| Compound | Symmetry | Theory | Result |
|---|---|---|---|
| monoclinic CrGaV2O8 | C2/m | DFT-PBEsol | unit cell volume 274.2 Å³; number of formula units Z 2 |
| rock-salt VC | Fm-3m | GFN1-xTB (tight binding) | unit cell volume 70.08 Å³; number of formula units Z 4; volume per atom 8.760 Å³ |
| trigonal In2AsSb | P3m1 | CHGNet 0.3.0 (machine-learned potential) | unit cell volume 131.0 Å³; number of formula units Z 1 |
| L12-ordered Cu3Ag | - | DFT-PBEsol | unit cell volume (4 atoms) 51.25 Å³ |
| hexagonal TiWMo2Co12 | P-6m2 | PET-OMat-S (machine-learned potential) | unit cell volume 183.4 Å³; number of atoms in the cell 16 |
| tetragonal Ru2PtAl3 | P4/mmm | mBEEF | unit cell volume (Z = 1) 79.67 Å³ |
| trigonal InMgBiH6 | P3m1 | DFT-PBEsol | unit cell volume 122.5 Å³; number of formula units Z 1 |
| MnAlSn | I4mm | DFT-PBEsol | unit cell volume (Z = 2) 90.43 Å³ |